tetragonal RhZn2Al (No. 139) by r²SCAN → partial DOS of Rh 4d states at EF per eV and Rh atom 0.31, partial DOS of Zn 3d states at EF per eV and Zn atom 0.007, partial DOS of Al 3p states at EF per eV and Al atom 0.27
tetragonal Ta2Ru3Co3 (No. 115), zirconium atom occupying a tantalum lattice site (Zr(Ta)) (next to 8 Co and 4 Ru), 1 in 8 by PET-OMat-S (machine-learned potential) → energy of substitution 0.25 eV
rhombohedral Mg2Pd4AuBi (No. 166) by r²SCAN → average interband dielectric loss factor ε″ over the 800–2500 nm band 33
Zr6C5 (C2/m) by r²SCAN → average partial charge on zirconium by Bader partitioning 1.76 e, average partial charge on carbon by Bader partitioning -2.11 e
Ti5CrRu4 (P4/mmm) by r²SCAN → occupation n_3d per Ti atom 2.8, EF-referenced center of mass of the occupied Ti 3d partial DOS -2.33 eV, occupation n_3d per Cr atom 5.1, EF-referenced center of mass of the occupied Cr 3d partial DOS -1.61 eV, occupation n_4d per Ru atom 7.4, EF-referenced center of mass of the occupied Ru 4d partial DOS -2.87 eV
orthorhombic Pd3Au4Zn4 (No. 71) by r²SCAN → plasma frequency ωp 6.70 eV, rms band velocity at the Fermi level 10.1 ×10⁵ m/s, product of resistivity and mean free path 11.5 ×10⁻¹⁶ Ω m², smallest principal plasma frequency 6.45 eV, Drude plasma energy (maximum over directions) 6.99 eV, product of resistivity and electron mean free path along the most favourable axis 10.5 ×10⁻¹⁶ Ω m²
FrAl2F7 (P2/m) by r²SCAN → hole effective mass along b 3.8 m_0, effective mass of holes at an angle of 7° to [10−1] 28 m_0
cubic MgZrCu4 (No. 216) by r²SCAN → G 61.3 GPa, E 159 GPa, Poisson's ratio 0.29, calculated density 7.15 g/cm3, hydrostatic bulk modulus 128 GPa, universal anisotropic index 0.23
triclinic C15H19NO5 (No. 2) by r²SCAN+rVV10 → E_f -0.24 eV per atom
tetragonal BeZn4S5 (100) (No. 119), 5.6 Å film by GGA-PBEsol → surface electron affinity χ 3.98 eV
triclinic RhNb2O7 (No. 1) by r²SCAN+rVV10 → V/N 11.5 Å3/atom
CaCo2Si4O12 (C2) by r²SCAN+U → n-type DOS effective mass 6.2 m_0, 300 K effective density of conduction-band states NC 3.9e+20 per cm³, E(next same-spin CB) − E(lowest CB) 0.18 eV, energy separation to the opposite-spin conduction band minimum 0.38 eV, hole effective mass 2.9 m_0, density of states effective mass of holes 3.3 m_0